Calculated properties

Formula, Symmetry, System, Theory, Remark, Result, measured
NaNdS2, R-3m, p-type conduction, r2SCAN + SOC, -, highest power factor over relaxation time (300 K) 14 ×10¹⁰ W/(m K² s); highest power factor over relaxation time (600 K) 40 ×10¹⁰ W/(m K² s); highest power factor over relaxation time (900 K) 64 ×10¹⁰ W/(m K² s), -
C12H14O16Zn3, P-1, n-type carriers, HSE06 + SOC, "The electrons are so heavy that they may hop rather than move in bands, which the calculation assumes", Seebeck coefficient at 300 K (doping 1e+18 per cm³) -730 μV/K; Seebeck coefficient at 300 K (doping 1e+19 per cm³) -532 μV/K; Seebeck coefficient at 300 K (doping 1e+20 per cm³) -333 μV/K; Seebeck coefficient at 300 K (doping 1e+21 per cm³) -132 μV/K, -
KBrF4, I4/mcm, -, DFT-r2SCAN, -, mean electron mass 1.50 m_e, -
alpha-ScO(OH), -, -, r2SCAN+rVV10, -, density 3.31 g/cm³; energy above competing phases -8 meV/atom; cohesive energy 5.93 eV/atom, "ScO(OH) (orthorhombic, Cmcm): density 3020 kg/m³"
VGaB, Cmcm, -, DFT-r2SCAN, -, volume 11 Å³/atom, -
single-layer MoTe2/PtTe interface, -, -, r2SCAN+rVV10, -, unrelaxed work of separation 0.343 J/m²; spacing 3.58 Å; work function of the contact 4.77 eV; change of vacuum level on adding the sheet -0.123 eV, -
ZrV6P4 (11-20) surface, P-6m2, "P-terminated, with 2 V beneath", DFT-r2SCAN, -, moment within spheres of topmost atoms (V) 1.65 μB, -
Mg2SSe, I-42d, -2% biaxial strain parallel to (001), DFT-PBEsol, -, lowest optical phonon at the zone centre (negative if imaginary) 80.44 cm⁻¹; mean lattice thermal conductivity at 300 K 9.973 W/(m K); lattice thermal conductivity across the c axis at 300 K 9.886 W/(m K); lattice thermal conductivity along the c axis at 300 K 10.15 W/(m K); mean lattice thermal conductivity at 300 K with a single isotope of each element 10.40 W/(m K), -
BiScIrO6, P21212, -, r2SCAN+rVV10, -, volume 13 Å³/atom, -
Ga5AlN6, P3m1, -, DFT-PBEsol, -, static permittivity 10, -
orthorhombic Bi2WO6, Pca21, "F_O, Wyckoff position 4a at (0.07, 0.14, 0.61), chemical potentials most favourable to the defect", r2SCAN with HSE06 band edges, -, formation energy with Fermi level in mid gap -0.86 eV, -
Gd3BiO7 (0 1 0) surface, P-1, "terminated by 3 O, with Gd beneath and, on the other side, O-terminated, with O and 2 O beneath", DFT-r2SCAN, -, mean surface energy 1.00 J/m²; filled surface states above valence top 0.25 eV; empty surface states below conduction bottom 0.87 eV; mean tensile surface stress averaged over directions 1.8 N/m, -
La2OSe2, Pnma, -, r2SCAN+rVV10, -, "rms displacement at 298 K (Se, a) 0.111 Å; rms displacement at 298 K (Se, b) 0.095 Å; rms displacement at 298 K (Se, c) 0.092 Å", -
PdNb2S3Se3, Cm, "sheet, 2 layers", r2SCAN+D3(BJ), -, cleavage energy 0.5 J/m2, -
La2ZnSn, P4/mmm, -, DFT-r2SCAN, -, reflectance (450 nm) 52 %; reflectance (550 nm) 56 %; reflectance (633 nm) 58 %; reflectance (650 nm) 58 %, -
BaMg2F7, Cmmm, -, DFT-r2SCAN, -, net moment 0.0 μB/atom, -